DFT results

| formula | symmetry | case | functional | remark | result |
|---|---|---|---|---|---|
| P-4m2 InGaSb2(100) [zincblende (110)] on P213 RuSi(100) | - | - | r²SCAN+rVV10 | - | interface separation energy 1.72 J/m²; smallest cross-interface atomic separation 2.40 Å; dipole potential step across the interface -0.40 eV |
| Ca$_{2}$Fe(PO$_{4}$)$_{2}$·4H$_{2}$O | P$\bar{1}$, triclinic | - | r²SCAN+U | - | C$_{24}$ 0.2 GPa; C$_{25}$ -3.4 GPa; C$_{26}$ 10.3 GPa; C$_{34}$ 2.0 GPa; C$_{35}$ -3.1 GPa; C$_{36}$ 1.0 GPa |
| InAs/In$_{0.0625}$Al$_{0.5625}$Ga$_{0.375}$As$_{0.25}$Sb$_{0.75}$ heterostructure on a (001) InP substrate | - | - | HSE06 with spin–orbit coupling | - | conduction band lineup (second layer measured from the first layer) 1.14 eV; valence band lineup (first layer measured from the second layer) -0.296 eV; calculated band gap of the first layer 0.319 eV; calculated band gap of the second layer 1.17 eV |
| Ag$_{2}$MgSnS$_{4}$ | P$\bar{4}$2m, tetragonal | electrons | r²SCAN with spin–orbit coupling | The undoped crystal's own electrons and holes change the coefficient by 10 μV/K or more up to 10¹⁸ per cm³ at 900 K, and the second set's often at heavier doping and lower temperature too. Those values hang on the gap, and on giving electrons and holes the same relaxation time. r2SCAN usually makes a gap too narrow. HSE06 gives these bands a gap of 1.58 eV | Seebeck coefficient S at T = 900 K and doping concentration 1e+18 cm⁻³ -485 μV/K; Seebeck coefficient S at T = 900 K and doping concentration 1e+19 cm⁻³ -319 μV/K; Seebeck coefficient S at T = 900 K and doping concentration 1e+20 cm⁻³ -156 μV/K |
| Au14ZnGa | Cmmm | - | r2SCAN | - | density of states at the Fermi energy including spin-orbit interaction 0.33 per eV per atom |
| NaSrIrH6 | F-43m | - | r2SCAN | - | energy above the convex hull 0.0 meV/atom; cohesive energy per atom 3.32 eV atom⁻¹; ρ$_{calc}$ 4.96 g/cm^3; formation energy E$_{f}$ calculated with spin–orbit coupling (SOC) -0.650 eV atom⁻¹ |
| ScAgAlSn | Pmmm, orthorhombic | - | LAK | - | density of states within about 0.2 eV of the Fermi energy 0.312 states/eV per atom; average electron speed at the Fermi level 7.998 10⁵ m/s |
| Pd$_{5}$Sb$_{2}$Se$_{2}$ | C2/m, monoclinic | - | r2SCAN | - | V$_{zz}$(Sb) -5.98 ×10²¹ V/m²; asymmetry parameter of the electric field gradient at Sb 0.88; absolute value of the nuclear quadrupole coupling constant of antimony 78.5 MHz; highest zero-field quadrupole resonance frequency of the Sb nuclei 21.2 MHz; V$_{zz}$(Se) 9.04 ×10²¹ V/m²; asymmetry parameter of the electric field gradient at Se 0.62 |
| Li$_{5}$La$_{5}$Si$_{4}$N$_{12}$ | P$\bar{4}$b2, tetragonal | - | r2SCAN | - | energy above the convex hull 0.0 meV/atom; cohesive energy per atom 5.38 eV atom⁻¹; ρ$_{calc}$ 4.92 g/cm^3 |
| Sr$_{2}$Cu | I4/mcm, tetragonal | - | PBEsol | - | resistivity–mean free path product in the basal plane 19.72 10⁻¹⁶ Ω m²; ρλ figure of merit for c-axis transport 17.75 10⁻¹⁶ Ω m²; Hill-averaged Poisson ratio 0.288; longitudinal acoustic velocity (polycrystalline average) 3.096 km s⁻¹; S-wave velocity of the polycrystalline material 1.690 km s⁻¹; θ$_{D}$ from elastic constants 173.9 K |
| a-Ge$_{0.87}$Si$_{0.13}$O$_{2}$ | - | - | r²SCAN+rVV10 | a learned potential made the glass | density d 3.40 g/cm^3 |
| Ba$_{5}$LaO$_{6}$ | C2/m, monoclinic | - | r2SCAN | - | C$_{46}$ 2.2 GPa |
| CsPa$_{2}$S$_{5}$ | Immm, orthorhombic | - | r²SCAN+rVV10 | - | plasma energy 1.05 eV; v$_{F}$,rms 2.03 ×10⁵ m/s; resistivity–mean free path product (ρλ) 92.4 ×10⁻¹⁶ Ω m²; ω$_{p}$,min 0.17 eV; ħω_p (max) 1.74 eV; ρ$_{0λ}$ along the best axis 33.3 ×10⁻¹⁶ Ω m² |
| β-Co$_{2}$P$_{2}$O$_{7}$(110) slab | - | 5.0 Å film | LDA+U | - | highest spin magnetic moment among all atomic sites 2.622 Bohr magnetons |
| MgTiF$_{6}$ | Fm$\bar{3}$m, cubic | - | r2SCAN | - | incompressibility 86 GPa |
| Sr$_{2}$Al$_{7}$ | P$\bar{3}$m1, trigonal | - | r2SCAN | - | DOS at the Fermi level 0.42 per eV per atom |